Simulation summary

[r²SCAN] Rb5ZnGeBr3 [Cmcm]: unit cell volume (Z = 4) = 1599 Å³
[r²SCAN] Ba8Sb3AsH4 [I4mm]: unit cell volume = 1005 Å³, number of atoms in the cell = 32, volume per atom = 31.41 Å³
[BEEF-vdW] Pt5NiAs [P4/mmm]: unit cell volume = 112.7 Å³, number of formula units Z = 1
[SevenNet-0 (machine-learned potential)] AuAlSeS [P2]: unit cell volume (Z = 2) = 167.9 Å³
[r²SCAN] Ba6PdAg2 [P21/c]: unit cell volume (18 atoms) = 826.2 Å³
[r²SCAN] CeB4 [P4/mbm]: unit cell volume (Z = 4) = 210.0 Å³
[r²SCAN] U2RuC2 [I4/mmm]: unit cell volume = 148.9 Å³, number of formula units Z = 2
[PBEsol] Li3TaO4 [C2/m]: unit cell volume = 148.5 Å³, number of formula units Z = 2